{"formula": "Hf₃MoSSe₅Te₂", "sg": "Pm, #6", "xc": "DFT-LDA", "remark": "doubtful: it includes the strain energy of another functional's geometry", "E_mix (ref. Mo₄SSe₅Te₂ and Hf₄SSe₅Te₂, both Pm) [meV/atom]": 17.31}